Compound & Symmetry & System & Theory & Remark & Result \\
\hline
AgCaLaTe$_3$ & P2$_1$/m & F atom occupying a Te lattice site (F$_{\mathrm{Te}}$), Wyckoff position 2e (0.58, 0.25, 0.34), at the chemical potential limit most favorable to the defect & r²SCAN+rVV10 with HSE06 band edges & - & formation energy (charge +1, Fermi level at VBM) 1.18 eV; formation energy (charge 0, Fermi level at VBM) 2.41 eV \\
P$_2$S$_3$Se$_3$Sn & R3 & - & r²SCAN+rVV10 & - & B/G ratio 1.45; longitudinal sound velocity v$_L$ 3.39 km s⁻¹; S-wave velocity V$_S$ 2.03 km s⁻¹; Debye velocity 2.25 km s⁻¹; Debye temp. 230 K; κ$_{min}$ 0.49 W m⁻¹ K⁻¹ \\
C$_7$H$_{12}$Cl$_6$N$_6$O$_6$ & C2 & pressurized to 1 GPa & HSE06+D3(BJ) & - & lowest Γ-point phonon frequency excluding acoustic modes (imaginary reported as negative) 47.56 1/cm \\
As$_2$Cu$_9$S$_{12}$Sb & I$\bar{4}$2m & - & DFT (r2SCAN) & - & DOS-weighted average of E − E$_F$ over occupied As 4s states -13.25 eV; number of electrons in occupied 4p states per As atom 2.7; number of electrons in occupied 3p states per S atom 4.7; DOS-weighted average of E − E$_F$ over occupied S 3p states -4.48 eV \\
Zn4In5RhV2O18 & C2/m & - & hybrid DFT (HSE06) & - & theoretical band gap E$_g$ 2.69 eV \\
P$_4$Si$_2$W & R3m & - & the study of doping limits (r²SCAN+rVV10, against HSE06's band edges) & - & p-type pinning energy relative to the VBM -0.60 eV; n-type doping limit (E$_{CBM}$ − E$_F$) -0.85 eV \\
ordered Ba$_{0.5}$Sr$_{0.5}$ & P6$_3$/mmc & neutral Sr-on-Ba antisite defect (Sr$_{\mathrm{Ba}}$), 36-atom supercell, Ba-rich conditions & DFT (LDA) & doubtful: it includes the strain energy of another functional's geometry & E$_{form}$ -0.46 eV \\
As$_4$AuLa$_2$Ni$_3$ & P$\bar{4}$m2 & - & DFT (r2SCAN) & - & CIELAB lightness L* 74; CIE 1976 a* coordinate 1; colour coordinate b* 4; C*$_{ab}$ 4 \\
InO$_6$PuSr & P$\bar{3}$1c & - & hybrid DFT (HSE06) & - & theoretical band gap E$_g$ 3.04 eV \\
Ir$_7$Rh$_2$ (0001) surface & P$\bar{3}$1m & d$_{slab}$ = 13.2 Å & BEEF-vdW & - & electronic DOS in a window of about ±0.2 eV centered on the Fermi energy 1.244 states/eV per atom \\
Cl$_4$CsHgLi & P2$_1$/m & - & r²SCAN+rVV10 & - & number of electrons in occupied 5p states per Cs atom 6.0; centre of gravity of the occupied Cs 5p states with respect to the top of the valence band -6.16 eV; number of electrons in occupied 5d states per Hg atom 10; centre of gravity of the occupied Hg 5d states with respect to the top of the valence band -5.25 eV; number of electrons in occupied 3p states per Cl atom 5.7; centre of gravity of the occupied Cl 3p states with respect to the top of the valence band -1.30 eV \\
KYS$_2$ (10$\bar{1}$4)/trigonal SiO$_2$ (10$\bar{1}$0) interface & - & - & r²SCAN+rVV10 & - & smallest cross-interface atomic separation 2.06 Å \\